Computed values

We ran DFT (PBEsol) on Ni₅PdCu₂ (I4/mmm) and found that its elastic constant C13 is 172.2 GPa, its elastic constant C33 is 271.2 GPa, its elastic constant C44 is 121.6 GPa, its largest spin moment on one atom is 0.592 μB, its Poisson's ratio (Hill average) is 0.319 and its longitudinal speed of sound in a polycrystal is 5.728 km/s.